DFT results

r²SCAN predicts that Nb2S [P4/nmm] has a conventional cell volume of 105.9 Å³ and a number of formula units Z of 2.